LaAuOS (Cmme, no. 67)
functional: DFT-r2SCAN
G: 33.7 GPa
Young's modulus (Y): 88.9 GPa
ν: 0.32
crystallographic density D_x: 8.16 g/cc
bulk modulus: 82.0 GPa
universal anisotropy index A^U: 0.89

La2AgAu (Pm, no. 6)
functional: DFT-r2SCAN
real dielectric function ε_1(633 nm): -9.5
imaginary part of the relative permittivity at 633 nm: 11